Simulation summary

HISS run on MoCo2Al [P4/mmm] finished: density of states within about 0.2 eV of the Fermi energy = 0.218 states/eV per atom, Fermi velocity averaged over the Fermi surface = 8.246 10⁵ m/s
SOGGA run on GaAgZr2 [P4/mmm, no. 123] finished: lowest Γ-point phonon frequency excluding acoustic modes (imaginary reported as negative) = 111.5 cm^-1